Sc2PtGa3 in P3m1 | PBEsol, quasi-harmonic to first order, at constant pressure | isobaric heat capacity Cp at room temperature (PBEsol): 145.8 J/(mol K)
KLi2NbO4 in Ama2 | PBEsol, quasi-harmonic to first order, at constant pressure | isobaric heat capacity Cp at room temperature (PBEsol): 158.4 J/(mol K)
BaTaNbO6 in P63 | PBEsol, quasi-harmonic to first order, at constant pressure, with the electrons' part, if any | isobaric heat capacity Cp at room temperature (PBEsol): 173.7 J/(mol K)
B33 TiNi | PBEsol, quasi-harmonic to first order, at constant pressure | isobaric heat capacity Cp at room temperature (PBEsol): 48.2 J/(mol K); vs lab value: TiNi (phase not stated): heat capacity = 46.75 J/(mol K) (298 K)
Ca4Ir7As6 in Im-3m | PBEsol, quasi-harmonic to first order, at constant pressure, with the electrons' part, if any | isobaric heat capacity Cp at room temperature (PBEsol): 411 J/(mol K)
TiTaH4 in I4_1/amd | PBEsol, quasi-harmonic to first order, at constant pressure, with the electrons' part, if any | isobaric heat capacity Cp at room temperature (PBEsol): 57.6 J/(mol K)
Zr5Si3C in P6_3/mcm | PBEsol, quasi-harmonic to first order, at constant pressure, with the electrons' part, if any | isobaric heat capacity Cp at room temperature (PBEsol): 201.6 J/(mol K)
half-Heusler NbFeSb | PBEsol, quasi-harmonic to first order, at constant pressure | isobaric heat capacity Cp at room temperature (PBEsol): 69.3 J/(mol K)